First-principles data

According to r2SCAN+rVV10, monolayer SnO on TiC(100) has an unrelaxed work of adhesion of 0.745 J m-2, an interlayer distance of 2.64 Å, a contact work function of 4.52 eV and a VL shift on addition of the two-dimensional layer of -1.11 eV.

At the r²SCAN level, Ru3Al2Si3 (P-1) shows a bulk-to-shear modulus ratio of 1.66, a longitudinal speed of sound of 7.38 km/s, a transverse acoustic velocity of 4.27 km/s, a Debye velocity of 4.74 km/s, a Debye temperature (ΘD) of 586 K and a glass limit of κ_lat of 1.5 W/(m K).

According to r²SCAN, Al2 Au9 Ca3 (#71) has a real relative permittivity (n² − k²) at 633 nm of -12 and an imaginary part of the dielectric function at 633 nm of 15.

At the r2SCAN+rVV10 level, amorphous Si36N28C20H16 at 2.019 g/cm³ (remark: a learned potential made the glass) shows a calculated pressure of -3.0 GPa.